Mn2 S6 Sn1 [#12] by r2SCAN+rVV10 -> elastic constant (C11) 35.7 GPa, elastic constant (C12) 14.9 GPa, elastic constant (C13) 36.8 GPa, elastic constant (C22) 147 GPa, elastic constant (C23) 30.1 GPa, elastic constant (C33) 93.5 GPa
Ca2 In1 O6 Ru1 [#14] by r²SCAN -> shear modulus 76.2 GPa, Young's modulus 198 GPa, Poisson ratio 0.30, density 5.36 g/cm³, hydrostatic bulk modulus 163 GPa, universal anisotropy index 0.11
C1 Ca1 Cs1 F1 O3 [#187] by r²SCAN -> static dielectric constant 9
Nb1 Se5 [#63] by r2SCAN, for the best-conducting or the mean polarisation (remark: above a zero of ε1 at 2.07 eV that is too damped to count) -> energy of the lowest plasmon for the best-conducting or the mean polarisation 7.55 eV
O6 Sb1 Sc1 Ti1 [#163], Nb-on-Ti substitution by DD-RSH-CAM -> transition level above valence band (+1/0) 4.34 eV, transition level above valence band (0/-1) 5.57 eV
Cd2 Hg2 Se3 Te1 [#5] by QSGW -> least direct gap by QSGW 0.97 eV
Ag1 As2 [#14] by r2SCAN+SOC (remark: The undoped crystal's own electrons and holes change the coefficient by 10 μV/K or more up to 10¹⁸ per cm³ at 600 K and up to 10¹⁹ at 900 K, and the second set's often at heavier doping and lower temperature too. Those values, of which some even have their sign reversed, hang on the gap, and on giving electrons and holes the same relaxation time. r2SCAN usually makes a gap too narrow. HSE06 gives these bands a gap of 0.95 eV) -> undoped Seebeck coefficient with scattering by density of states (300 K) -159 μV/K, undoped Seebeck coefficient with scattering by density of states (600 K) -94 μV/K, undoped Seebeck coefficient with scattering by density of states (900 K) -92 μV/K
Bi3Te2S [P-3m1], neutral S vacancy, S-rich by r2SCAN+rVV10 -> formation energy 1.8 eV
hexagonal C40 titanium disilicide by r²SCAN -> absorption of a small sphere in water (400 to 700 nm) 12 μm²/μm³, absorption of a small sphere in water (700 to 1350 nm) 5.9 μm²/μm³
Ca1 Cl6 Li1 Pu1 [#163] by r2SCAN+rVV10 -> calculated least direct gap 1.12 eV, calculated band gap with spin-orbit coupling 0.97 eV
Hg1 Mg3 Te4 [#215] by r2SCAN+rVV10 and r2SCAN -> elastic constant (C11) 49.8 GPa, elastic constant (C12) 34.5 GPa, elastic constant (C44) 18.6 GPa
Al1 Pd1 Pt1 Zr1 [#216] by r²SCAN -> interband ε2 (3 eV) 6.9, interband ε2 (5 eV) 13